Computed values

When Nb₂PtAu (#139) is calculated with PET-OMat-S (machine-learned potential), the lowest optical phonon at the zone centre (negative if imaginary) is 85.87 cm⁻¹.
When Cu2CdGeSeS3 (Cm) is calculated with r2SCAN, the static dielectric constant is 11.6.
When Ba₂Zn₂Si (#12) is calculated with r2SCAN, the states at the Fermi level is 0.55 per eV per atom.
When the (100) surface plane of malayaite (CaSnSiO₅) is calculated with DD-RSH-CAM, as a correction to r²SCAN, the surface electron affinity by DD-RSH-CAM is 1.94 eV and the surface ionisation energy by DD-RSH-CAM at the most stable face is 9.23 eV.
We ran r²SCAN+rVV10 on NH₄HCO₂ (#7) and found that its field gradient Vzz (C) is 4.12 ×10²¹ V/m², its field gradient's asymmetry (C) is 0.38, its field gradient Vzz (N) is 0.41 ×10²¹ V/m², its field gradient's asymmetry (N) is 0.67, its quadrupole coupling size (N) is 0.203 MHz and its highest NQR line (N) is 0.186 MHz.
We ran r²SCAN+rVV10 with HSE06 band edges on the 2D heterostructure PtSeTe/BiOBr (remark: unreliable, as it has next to no gap; this method failed a lab check: barrier for holes) and found that its hole barrier from the lower sheet into the upper is -3.07 eV.
When LaMg₃AlN₄ (#84) (no spin) is calculated with r2SCAN, the formation energy is -1.20 eV per atom.
We ran HSE06 on N on O's site in epsilon-Bi2O3 (Pccn) (site 8e at 0.13 0.06 0.83) and found that its transition level above valence band (+3/+2) is 1.34 eV and its transition level below conduction band (+3/+2) is 1.93 eV.
When EuAg₂Si₂ (#139) is calculated with r2SCAN, the log moment slope with log volume is 0.03 and the hydrostatic bulk modulus is 84.5 GPa.
We ran r2SCAN on Ba₂CmRuO₆ (#225) and found that its site moments (Cm) is 6.15 μB, its site moments (Ru) is -1.51 μB and its site moments (O) is -0.10 μB.
When Ba(O₂)₃ (#15) is calculated with r2SCAN, the mean Bader basin volume (Ba) is 23.5 Å³ and the mean Bader basin volume (O) is 15.6 Å³.
When Cu₂CdSiTe₂Se₂ (#42) is calculated with r²SCAN+rVV10, the calculated band gap is 0.56 eV.
We ran r²SCAN+rVV10 on Y₂MnFeCl₂ (#156) and found that its mean Bader basin volume (Y) is 15.6 Å³, its mean Bader basin volume (Mn) is 19.8 Å³, its mean Bader basin volume (Fe) is 20.8 Å³ and its mean Bader basin volume (Cl) is 31.1 Å³.
When In2Se3 (I41md) is calculated with r²SCAN and r²SCAN+rVV10, the refractive indices for light polarised (across c) is 2.316 and the refractive indices for light polarised (along c) is 2.247.
When Ti₂Ta₄Nb (#2) is calculated with r2SCAN, the mean Bader charge (Ti) is 0.89 e, the mean Bader charge (Ta) is -0.40 e and the mean Bader charge (Nb) is -0.17 e.
We ran r²SCAN+rVV10 on Cs₂AgSbSe₄ (#2) and found that its net magnetic moment is 0.00 μB per atom.